Calculated properties

YScNiCu in Amm2, no. 38; r²SCAN; electric field gradient V_zz at Y -1.43 ×10²¹ V/m²; η_Q(Y) 0.71; electric field gradient V_zz at Sc 1.52 ×10²¹ V/m²; η_Q(Sc) 0.15; abs(C_Q) for Sc 8.09 MHz; highest pure quadrupole resonance frequency of scandium 1.73 MHz
HfRhZn3 in P21/m; r²SCAN; average volume per atom 15 Å^3/atom
Cs2AgNpO6 in I4/mmm; r²SCAN; E_f -1.9 eV/atom
CaTlI3 in P21/m, no. 11, sheet, number of layers: 4; HSE06; calculated lowest direct bandgap 3.967 eV; direction-averaged hole mass m_h (harmonic mean) 1.288 mₑ
CsNiUSe3 in Cmcm, no. 63; r2SCAN+rVV10; DOS(E_F) 0.32 per eV per atom
amorphous Zn46In26Sn15Ga13 oxide; r2SCAN+rVV10 (remark: a learned potential made the glass); ion-clamped dielectric constant 4.31; total static dielectric constant 15.1
tetragonal YNbO4 in I41/a, interstitial O, in the growth that favours it most; r2SCAN with HSE06 band edges; defect formation enthalpy with the Fermi energy at midgap 2.29 eV
SbTe5 in P2/m, no. 10; r2SCAN+rVV10; monolayer thickness excluding van der Waals radii 3.70 Å; bulk layer spacing d 6.03 Å; shortest interlayer contact distance d_min 3.31 Å
ScZr2Au in P4mm, no. 99; r²SCAN; n(Sc 3d) per atom summed over filled states 1.8; occupied Sc 3d band centre relative to E_F -1.57 eV; n(Zr 4d) per atom summed over filled states 3.1; occupied Zr 4d band centre relative to E_F -1.35 eV; n(Au 5d) per atom summed over filled states 9.6; occupied Au 5d band centre relative to E_F -5.23 eV
LaYRu in P21/c, no. 14; r²SCAN; Re ε_r at 633 nm wavelength 3.6; imaginary part of the relative permittivity at 633 nm 19
Mn2(SO4)3 (dimanganese trisulfate) in C2/c, no. 15; r2SCAN+U; N_v at 300 K 3.8e+20 cm^-3; splitting between the top valence band and the next same-spin band 0.00 eV; E_VBM − E_VBM(opposite spin) 0.21 eV
In3GaSb4 in P-43m, no. 215; HSE06; calculated min. direct gap 0.40 eV
Cs3Zn2CoF9 in R-3m, no. 166; r2SCAN+U; electron DOS effective mass 3.0 mₑ; N_C (300 K) 1.3e+20 cm^-3; energy difference from the first conduction band to the next with the same spin 0.45 eV; exchange splitting between the conduction band minima of the two spin channels 0.32 eV; density-of-states mass m_d* for holes 25 mₑ; N_v at 300 K 3.2e+21 cm^-3
Y3Si6N11 in P4bm; r²SCAN; ε_∞ 4.83; phonon contribution to the static permittivity 8.84; refractive index n 2.20; birefringence 0.047; sub-bandgap reflectance 0.140; electronic polarizability α_e 31.8 Å³ per formula unit
Rb12GaGe4VS18 in Cm, no. 8; r2SCAN+rVV10; volumetric mass density 3.10 g/cm3; cohesive energy (E_coh) 3.65 eV/atom
Sr2LaNbO6 in Fm-3m; PBEsol; wavenumber of the lowest-lying optical phonon at the Brillouin zone centre (negative if imaginary) -210.8 1/cm; average high-frequency dielectric constant 4.673; isotropically averaged refractive index n(λ → ∞) 2.162; n_e − n_o 0.000
Mg4Ag5Al in P4/mmm, no. 123; r²SCAN; L* value 89; CIELAB a* -4; yellowness (b*) -4; chroma C* 6
Rh4NiZn, (100) film, about 13 Å thick, orientation given in the ordered crystal's axes, with platinum in place of the outermost nickel; r²SCAN; WF 5.1 eV
MgAgAs-type ErNiSb; r²SCAN; ε(0) 20
Zr2Se3S in Pmn21, no. 31, V_Se, 2a site at x = 0, y = 0.75, z = 0.37, growth conditions giving the lowest defect formation energy; r2SCAN+rVV10 with HSE06 band edges (remark: further charges may be stable); defect formation enthalpy with the Fermi energy at midgap 1.61 eV
BaMg2Ga2N4 in Cm, no. 8, temp. 600 K; r²SCAN; lattice contribution to the thermal conductivity parallel to a 3.6 W/mK; κ_L along b 5.5 W/mK; lattice thermal conductivity along the c axis 3.2 W/mK
non-crystalline Hf-Al-Ta-O (cation ratio Hf:Al:Ta = 59:24:17); r2SCAN+rVV10 (remark: a learned potential made the glass); isochoric specific heat capacity from harmonic phonons at 100 K 0.124 J/(g K); isochoric specific heat capacity from harmonic phonons at 150 K 0.188 J/(g K); isochoric specific heat capacity from harmonic phonons at 200 K 0.240 J/(g K); isochoric specific heat capacity from harmonic phonons at 250 K 0.280 J/(g K); isochoric specific heat capacity from harmonic phonons at 300 K 0.310 J/(g K); isochoric specific heat capacity from harmonic phonons at 400 K 0.350 J/(g K)
SrIr4Si3 in P4/mmm, no. 123; r²SCAN; Sr 4d partial density of states at the Fermi level per eV per Sr atom 0.27; Ir 5d partial density of states at the Fermi level per eV per Ir atom 0.33; Si 3p partial density of states at the Fermi level per eV per Si atom 0.21
TmCd3 in Pm-3m, no. 221; SevenNet-l3i5 (machine-learned potential); E_f -0.2 eV/atom
NbW3Se7Te in P3m1, no. 156, Sb_W (site 1 of 3), on 1 of 9 sublattice sites; GFN1-xTB (tight binding); density of states within about 0.4 eV of the Fermi energy 0.435 states/eV per atom
CaV3O8 in C2/m, no. 12; HSE06 (remark: the magnetic order is undecided); total magnetic moment per atom 0.1 μB per atom
Y2MnAl4Ge2 in I4/mmm, no. 139; optPBE-vdW; average volume per atom 19 Å^3/atom
Zr2NiRuSb2 in I-42d, no. 122; r²SCAN; frequency of the highest polar LO mode 261 1/cm
SrAg2SiSe4 in I222, no. 23; r2SCAN+rVV10 and r2SCAN; Fröhlich coupling constant α for electrons 0.925; electron polaron binding energy 17 meV; m*_pol (electron) 0.25 mₑ; hole Fröhlich coupling constant 1.16; hole-polaron binding energy E_b 21 meV; polaronic hole mass 0.42 mₑ
Na2Ca2(CO3)3 in Amm2, at 300 K; r²SCAN; lattice contribution to the thermal conductivity parallel to a 1.9 W/mK; lattice thermal conductivity along the c axis 1.5 W/mK
In7GaP8 in F-43m, no. 216; HSE06 with spin–orbit coupling; relaxation-time-normalized electrical conductivity of the undoped crystal at 900 K 0.00083 ×10¹⁸ per Ω m s
CoNiSi in Pnma, no. 62, V_Ni⁰, Ni-rich; r²SCAN; defect formation enthalpy ΔH_f 1.4 eV